Simulation summary

formula & space group & method & result \\
\hline
Ba7ZnBi2O2 & I4/mmm, tetragonal & r2SCAN+rVV10 & plasma frequency 0.83 eV; rms Fermi velocity 2.38 ×10⁵ m/s; resistivity times mean free path 190 ×10⁻¹⁶ Ω m²; lowest plasma frequency 0.71 eV; highest plasma frequency 0.89 eV; resistivity times mean free path along best axis 179 ×10⁻¹⁶ Ω m² \\
ScHf3Al8 & R3m, rhombohedral & r2SCAN meta-GGA & plasma frequency 2.50 eV; rms Fermi velocity 3.39 ×10⁵ m/s; resistivity times mean free path 28.7 ×10⁻¹⁶ Ω m²; lowest plasma frequency 2.47 eV; highest plasma frequency 2.55 eV; resistivity times mean free path along best axis 28.2 ×10⁻¹⁶ Ω m² \\
HfFeGa5 & P4/mmm, tetragonal & r2SCAN meta-GGA & plasma frequency 3.72 eV; rms Fermi velocity 4.85 ×10⁵ m/s; resistivity times mean free path 18.6 ×10⁻¹⁶ Ω m²; lowest plasma frequency 3.16 eV; highest plasma frequency 3.98 eV; resistivity times mean free path along best axis 16.5 ×10⁻¹⁶ Ω m² \\
Ag4Au4Ga & I4/mmm & r2SCAN meta-GGA & plasma frequency 6.92 eV; rms Fermi velocity 10.8 ×10⁵ m/s; resistivity times mean free path 11.5 ×10⁻¹⁶ Ω m²; lowest plasma frequency 6.83 eV; highest plasma frequency 7.09 eV; resistivity times mean free path along best axis 10.3 ×10⁻¹⁶ Ω m² \\
ScMg5 & Cmmm, orthorhombic & r2SCAN meta-GGA & plasma frequency 4.73 eV; rms Fermi velocity 6.09 ×10⁵ m/s; resistivity times mean free path 14.7 ×10⁻¹⁶ Ω m²; lowest plasma frequency 4.11 eV; highest plasma frequency 5.46 eV; resistivity times mean free path along best axis 12.2 ×10⁻¹⁶ Ω m² \\
Cu2GaS3 & Imm2 & r2SCAN meta-GGA & plasma frequency 2.93 eV; rms Fermi velocity 3.40 ×10⁵ m/s; resistivity times mean free path 20.8 ×10⁻¹⁶ Ω m²; lowest plasma frequency 2.52 eV; highest plasma frequency 3.30 eV; resistivity times mean free path along best axis 17.0 ×10⁻¹⁶ Ω m² \\
MgSi23 & Pm-3n, cubic & r2SCAN meta-GGA & plasma frequency 0.63 eV; rms Fermi velocity 2.55 ×10⁵ m/s; resistivity times mean free path 337 ×10⁻¹⁶ Ω m² \\
NbV2Al2 & C2/m, monoclinic & r2SCAN meta-GGA & plasma frequency 3.27 eV; rms Fermi velocity 3.80 ×10⁵ m/s; resistivity times mean free path 18.5 ×10⁻¹⁶ Ω m²; lowest plasma frequency 2.38 eV; highest plasma frequency 4.13 eV; resistivity times mean free path along best axis 12.1 ×10⁻¹⁶ Ω m² \\
La3RhIr & C2/m, monoclinic & r2SCAN meta-GGA & plasma frequency 2.48 eV; rms Fermi velocity 3.40 ×10⁵ m/s; resistivity times mean free path 28.9 ×10⁻¹⁶ Ω m²; lowest plasma frequency 2.11 eV; highest plasma frequency 2.78 eV; resistivity times mean free path along best axis 23.7 ×10⁻¹⁶ Ω m² \\
RhIr3ZnB3 & Pmmm & r2SCAN meta-GGA & plasma frequency 5.12 eV; rms Fermi velocity 6.27 ×10⁵ m/s; resistivity times mean free path 12.6 ×10⁻¹⁶ Ω m²; lowest plasma frequency 3.64 eV; highest plasma frequency 6.04 eV; resistivity times mean free path along best axis 9.08 ×10⁻¹⁶ Ω m² \\
Ti2W4Al3C3 & C2/c, monoclinic & r2SCAN meta-GGA & plasma frequency 3.14 eV; rms Fermi velocity 3.45 ×10⁵ m/s; resistivity times mean free path 18.5 ×10⁻¹⁶ Ω m²; lowest plasma frequency 2.08 eV; highest plasma frequency 3.70 eV; resistivity times mean free path along best axis 14.1 ×10⁻¹⁶ Ω m² \\
Bi3TeSe3 & P21/m & r2SCAN+rVV10 & plasma frequency 4.12 eV; rms Fermi velocity 7.81 ×10⁵ m/s; resistivity times mean free path 26.6 ×10⁻¹⁶ Ω m²; lowest plasma frequency 1.00 eV; highest plasma frequency 5.61 eV; resistivity times mean free path along best axis 16.0 ×10⁻¹⁶ Ω m² \\